Ni$_{15}$Ti$_{4}$O$_{24}$ in #164
functional: r²SCAN+U
K/G: 2.40
longitudinal speed of sound: 7.36 km/s
shear wave velocity: 3.81 km/s
average speed of sound: 4.27 km/s
T$_{Debye}$: 588 K
minimum lattice thermal conductivity κ$_{min}$: 1.8 W/m-K

C$_{6}$H$_{6}$AgLiN$_{4}$ in #14
functional: r²SCAN+rVV10
K/G: 2.64
longitudinal speed of sound: 3.08 km/s
shear wave velocity: 1.55 km/s
average speed of sound: 1.74 km/s
T$_{Debye}$: 224 K
minimum lattice thermal conductivity κ$_{min}$: 0.65 W/m-K

Y$_{6}$Pt$_{13}$Ga$_{4}$ in #229
functional: DFT (r2SCAN)
remark: metallic, and in good metals electrons carry most of the heat
K/G: 2.69
longitudinal speed of sound: 4.28 km/s
shear wave velocity: 2.13 km/s
average speed of sound: 2.39 km/s
T$_{Debye}$: 269 K
minimum lattice thermal conductivity κ$_{min}$: 0.68 W/m-K

Sr$_{3}$InTi$_{2}$O$_{9}$ in #164
functional: DFT (r2SCAN)
remark: metallic, and in good metals electrons carry most of the heat
K/G: 2.01
longitudinal speed of sound: 7.01 km/s
shear wave velocity: 3.84 km/s
average speed of sound: 4.28 km/s
T$_{Debye}$: 544 K
minimum lattice thermal conductivity κ$_{min}$: 1.5 W/m-K

CsNaC2 in Pbcm
functional: DFT (r2SCAN)
K/G: 2.57
longitudinal speed of sound: 3.30 km/s
shear wave velocity: 1.67 km/s
average speed of sound: 1.87 km/s
T$_{Debye}$: 195 K
minimum lattice thermal conductivity κ$_{min}$: 0.45 W/m-K

BaCuAuP in #129
functional: DFT (r2SCAN)
remark: metallic, and in good metals electrons carry most of the heat
K/G: 2.56
longitudinal speed of sound: 3.51 km/s
shear wave velocity: 1.78 km/s
average speed of sound: 1.99 km/s
T$_{Debye}$: 211 K
minimum lattice thermal conductivity κ$_{min}$: 0.50 W/m-K

Co2Ni6Rh in C2/m
functional: DFT (r2SCAN)
remark: metallic, and in good metals electrons carry most of the heat
K/G: 2.33
longitudinal speed of sound: 6.02 km/s
shear wave velocity: 3.15 km/s
average speed of sound: 3.52 km/s
T$_{Debye}$: 471 K
minimum lattice thermal conductivity κ$_{min}$: 1.4 W/m-K

Ag$_{3}$Mg$_{2}$PtO$_{6}$ in #12
functional: DFT (r2SCAN)
remark: metallic, and in good metals electrons carry most of the heat
K/G: 3.32
longitudinal speed of sound: 4.95 km/s
shear wave velocity: 2.29 km/s
average speed of sound: 2.58 km/s
T$_{Debye}$: 331 K
minimum lattice thermal conductivity κ$_{min}$: 0.99 W/m-K

Ag$_{3}$Zn$_{4}$F$_{12}$ in #204
functional: DFT (r2SCAN)
remark: metallic, and in good metals electrons carry most of the heat
K/G: 3.40
longitudinal speed of sound: 5.04 km/s
shear wave velocity: 2.32 km/s
average speed of sound: 2.61 km/s
T$_{Debye}$: 332 K
minimum lattice thermal conductivity κ$_{min}$: 0.98 W/m-K

Tl2SiF6 in Fm-3m
functional: DFT (r2SCAN)
K/G: 4.14
longitudinal speed of sound: 2.36 km/s
shear wave velocity: 1.01 km/s
average speed of sound: 1.14 km/s
T$_{Debye}$: 133 K
minimum lattice thermal conductivity κ$_{min}$: 0.37 W/m-K

AgAu$_{2}$Sn$_{4}$ in #12
functional: DFT (r2SCAN)
remark: metallic, and in good metals electrons carry most of the heat
K/G: 3.62
longitudinal speed of sound: 2.97 km/s
shear wave velocity: 1.34 km/s
average speed of sound: 1.51 km/s
T$_{Debye}$: 155 K
minimum lattice thermal conductivity κ$_{min}$: 0.38 W/m-K

CeIrIn$_{5}$ in #123
functional: DFT (r2SCAN)
remark: metallic, and in good metals electrons carry most of the heat
K/G: 1.71
longitudinal speed of sound: 3.92 km/s
shear wave velocity: 2.25 km/s
average speed of sound: 2.50 km/s
T$_{Debye}$: 259 K
minimum lattice thermal conductivity κ$_{min}$: 0.57 W/m-K

In$_{11}$Sb$_{3}$O$_{24}$ in #1
functional: DFT (r2SCAN)
K/G: 2.55
longitudinal speed of sound: 6.08 km/s
shear wave velocity: 3.09 km/s
average speed of sound: 3.46 km/s
T$_{Debye}$: 447 K
minimum lattice thermal conductivity κ$_{min}$: 1.3 W/m-K

stannous oxide in #31
functional: r²SCAN+rVV10
K/G: 1.38
longitudinal speed of sound: 2.65 km/s
shear wave velocity: 1.61 km/s
average speed of sound: 1.78 km/s
T$_{Debye}$: 199 K
minimum lattice thermal conductivity κ$_{min}$: 0.46 W/m-K
observed: SnO (P4/nmm): Debye temperature 203 K (for Sn, Mössbauer Debye temperature of Sn site, Mössbauer spectroscopy)

K$_{4}$Mo$_{2}$O$_{6}$S$_{2}$·3H$_{2}$O in #15
functional: DFT (r2SCAN)
K/G: 2.59
longitudinal speed of sound: 3.77 km/s
shear wave velocity: 1.91 km/s
average speed of sound: 2.14 km/s
T$_{Debye}$: 251 K
minimum lattice thermal conductivity κ$_{min}$: 0.66 W/m-K

C6H13NO4 in P2/c
functional: r²SCAN+rVV10
K/G: 1.90
longitudinal speed of sound: 4.49 km/s
shear wave velocity: 2.50 km/s
average speed of sound: 2.78 km/s
T$_{Debye}$: 398 K
minimum lattice thermal conductivity κ$_{min}$: 1.2 W/m-K

MgNb2O6 in Pbcn
functional: DFT (r2SCAN)
K/G: 1.98
longitudinal speed of sound: 7.11 km/s
shear wave velocity: 3.91 km/s
average speed of sound: 4.35 km/s
T$_{Debye}$: 577 K
minimum lattice thermal conductivity κ$_{min}$: 1.6 W/m-K

Ba$_{2}$Cu$_{3}$AuAs$_{4}$ in #115
functional: DFT (r2SCAN)
remark: metallic, and in good metals electrons carry most of the heat
K/G: 2.32
longitudinal speed of sound: 3.91 km/s
shear wave velocity: 2.05 km/s
average speed of sound: 2.29 km/s
T$_{Debye}$: 248 K
minimum lattice thermal conductivity κ$_{min}$: 0.59 W/m-K

Ta2ZnAl3 in P63/mmc
functional: DFT (r2SCAN)
remark: metallic, and in good metals electrons carry most of the heat
K/G: 1.43
longitudinal speed of sound: 5.88 km/s
shear wave velocity: 3.54 km/s
average speed of sound: 3.91 km/s
T$_{Debye}$: 470 K
minimum lattice thermal conductivity κ$_{min}$: 1.2 W/m-K

ZrNb2Ga2 in P4/mbm
functional: DFT (r2SCAN)
remark: metallic, and in good metals electrons carry most of the heat
K/G: 1.55
longitudinal speed of sound: 6.07 km/s
shear wave velocity: 3.58 km/s
average speed of sound: 3.96 km/s
T$_{Debye}$: 453 K
minimum lattice thermal conductivity κ$_{min}$: 1.1 W/m-K

Mn$_{2}$Pd$_{8}$Al in #12
functional: DFT (r2SCAN)
remark: metallic, and in good metals electrons carry most of the heat
K/G: 3.09
longitudinal speed of sound: 4.82 km/s
shear wave velocity: 2.29 km/s
average speed of sound: 2.58 km/s
T$_{Debye}$: 313 K
minimum lattice thermal conductivity κ$_{min}$: 0.87 W/m-K

Cd5TeS4 in R3m
functional: r²SCAN+rVV10
K/G: 3.74
longitudinal speed of sound: 3.91 km/s
shear wave velocity: 1.74 km/s
average speed of sound: 1.96 km/s
T$_{Debye}$: 195 K
minimum lattice thermal conductivity κ$_{min}$: 0.46 W/m-K

cubic perovskite SrNbO$_{3}$
functional: DFT (r2SCAN)
remark: metallic, and in good metals electrons carry most of the heat
K/G: 2.11
longitudinal speed of sound: 7.33 km/s
shear wave velocity: 3.95 km/s
average speed of sound: 4.41 km/s
T$_{Debye}$: 556 K
minimum lattice thermal conductivity κ$_{min}$: 1.5 W/m-K

Ca$_{2}$Pt$_{3}$Ga$_{4}$Sn in #115
functional: DFT (r2SCAN)
remark: metallic, and in good metals electrons carry most of the heat
K/G: 4.20
longitudinal speed of sound: 3.80 km/s
shear wave velocity: 1.62 km/s
average speed of sound: 1.83 km/s
T$_{Debye}$: 202 K
minimum lattice thermal conductivity κ$_{min}$: 0.54 W/m-K